Computed values

According to r²SCAN shifted to the HSE06 gap, trigonal AgSbTeO6 in P-31c, #163 has a refractive index in the long-wavelength limit of 1.95, a high-frequency dielectric constant ε∞ of 3.81, a n(589 nm) of 2.03, a long-wavelength birefringence of 0.052, a birefringence at a wavelength of 589 nm of 0.059 and a threshold energy for direct absorption of 1 per micrometer of 2.53 eV.
At the mBEEF level, Zr2PtPdAl2 in P-6m2 shows a near-Fermi-level density of states (DOS, window half-width ≈ 0.2 eV) of 0.518 states/eV per atom.
At the PET-OMAD-S (machine-learned potential) level, the (100) surface of BaPt2GeBi in P21/m (14.3 Å film) shows a surface energy per unit area of 0.55 J/m2.
According to r2SCAN meta-GGA, monoclinic NbAgO3 in P21/c, #14 has a bulk modulus K of 122 GPa.
According to r²SCAN+rVV10, Ba5InTe6 in C2/m has an enthalpy of formation of -1.74 eV/atom.
According to r2SCAN meta-GGA, orthorhombic Zn5Rh6Fe in Immm, #71 has a density of states at the Fermi level of 0.43 per eV per atom.
At the r²SCAN with independent particles and G0W0's gap, at long wavelengths level, triclinic Zr12O23 in P1, #1 (gap: G0W0, wavelength: 230, thickness: 500) shows a static refractive index in the independent-particle approximation of 2.20 and a zero-frequency birefringence at the independent-particle level of 0.098.
At the r²SCAN+U shifted to the HSE06 gap level, Li2NiSiO4 in Pc shows a refractive index n for 589 nm light polarised almost normal to the a–b plane of 1.69, an index of refraction for b-polarized light (589 nm) of 1.71 and a n(589 nm) at 5° from the a axis of 1.71.
According to revPBE+D3, cubic MnKCs2F6 has an enthalpy of formation of -2.72 eV/atom.
According to r²SCAN+DMFT at 600 K with a fixed double counting, rhombohedral AlCu2Fe6 in R-3, #148 (double counting: fixed, bands: r2scan, kelvin: 600) has a percentage of magnetic-ion-derived states at the poorer edge of the DMFT gap Eg, reported as 0 if Eg is zero or set by a wide band of 0.00 % and a DMFT lasting moment m averaged over the Fe sites of 1.75 Bohr magnetons.
According to r2SCAN meta-GGA, rhombohedral InNaLi2Cl6 in R3, #146 has a calculated density of 2.743 g/cm^3, an average nearest-neighbor distance ⟨dNN⟩ of 2.524 angstrom, a lattice parameter a of 6.514 angstrom, a cell length c of 18.01 angstrom and a Na-site bond length averaged over the 6 nearest neighbours of 2.773 angstrom.
According to r2SCAN meta-GGA, orthorhombic NiMo12Si3 in Pmmm, #47 has a density of states at the Fermi level of 0.45 per eV per atom.
At the r²SCAN+rVV10 level, an In(101) coating on NaTaO3(120) shows a metal–substrate distance of 2.32 angstrom.
At the r2SCAN meta-GGA level, monoclinic TiInCuS3 in P21/m, #11 shows a volume per atom of 20.2 Å³ per atom.
At the r²SCAN+rVV10 level, 6R-PbI2 shows a Bader volume averaged over Pb sites of 26.7 Å³ and a Bader volume averaged over I sites of 49.9 Å³.
According to r²SCAN+rVV10, Cs3RhCl6 in C2/m has an effective mass of electrons of 1.80 m0.
At the r²SCAN+rVV10 level, cubic SnY2Se4 in Fd-3m, #227 shows an E_above_hull of 84 meV/atom, a cohesive energy of 4.90 eV/atom, a calculated density of 4.74 g/cm^3 and a formation energy with SOC of -1.614 eV/atom.
According to r²SCAN+rVV10, Fr2KInAs2 in Ibam has an enthalpy of formation of -0.62 eV/atom.
At the HSE06+BSE level, cubic NbAlO4 in F-43m, #216 shows a binding energy of the lowest zero-momentum exciton of 2.886 eV, a lowest dipole-allowed exciton energy of 4.160 eV and a real part of the complex refractive index at 589 nm with excitonic effects of 1.655.
At the r2SCAN meta-GGA level, a (3 1 -3)-oriented surface of monoclinic Pt7Co5 in Cm, #8 (terminated by Pt7Co5 over Pt7Co5) shows an E_vac − EF of 5.18 eV.
At the r²SCAN+rVV10 level, monoclinic RhCo5Te12 in C2/m, #12 shows a tellurium 5p occupation number per atom of 4.1 and an EF-referenced center of mass of the occupied Te 5p partial DOS of -3.23 eV.
According to r²SCAN with HSE06 band edges, Dy on Nd's site in LiTlNd2Mo4O16 in C2/c (in the growth that favours it most) has a formation energy for EF in the middle of the band gap of 0.17 eV.
According to r2SCAN meta-GGA, La5Rh2Sn in I4/mcm has an electronic density of states N(EF) with SO coupling of 0.83 per eV per atom.
According to SevenNet-0+D3(BJ) (machine-learned potential), orthorhombic Sn2CdMgO4 in Pmm2, #25 (remark: without LO-TO splitting) has a highest Γ-point phonon frequency of 598 cm⁻¹.